Q: What does DFT (LDA) give for trigonal SnReMoS6 (space group P3m1)?
A: The total magnetic moment per atom is 0.1 μ_B/atom.

Q: What does DFT-r2SCAN give for rhombohedral LaPt4ZnAl2 (space group R-3m)?
A: The interband contribution to ε2 at 0.5 eV is 37, the interband contribution to ε2 at 0.75 eV is 42, the interband contribution to ε2 at 1 eV is 47, the interband contribution to ε2 at 1.25 eV is 33, the interband contribution to ε2 at 1.5 eV is 33 and the interband contribution to ε2 at 2 eV is 21.

Task: estimate the DFT-r2SCAN result for Rb3HoEr2O6 (space group C2/m).
Answer: average volume per atom 17 A^3/atom

Q: What does DFT-r2SCAN give for monoclinic ordered CaGa1.5Al0.5 (space group Cm)?
A: The Ca 3d partial density of states at the Fermi level per eV per Ca atom is 0.25, the Ga 4s partial density of states at the Fermi level per eV per Ga atom is 0.055, the Ga 4p partial density of states at the Fermi level per eV per Ga atom is 0.18 and the Al 3p partial density of states at the Fermi level per eV per Al atom is 0.20.

Task: estimate the DFT-r2SCAN result for hexagonal Ca2Mg3Ag (space group P63/mmc).
Answer: formation enthalpy -0.2 eV per atom

Q: What does DFT-r2SCAN give for the orthorhombic HfGaGe (010) surface (space group Cmcm)?
A: The E_surf is 1.2 J m-2.

Q: What does DFT-r2SCAN give for hexagonal Ti3Ir2In3 (space group P-62m)?
A: The shortest Ti–Ir bond length is 2.67 Å and the shortest Ir–In bond length is 2.87 Å.

Q: What does r2SCAN+U, scaled to measurement give for PbMgI4 (space group P2/m)?
A: The Mn²⁺ emission energy (r2SCAN+U) is 1.83 eV.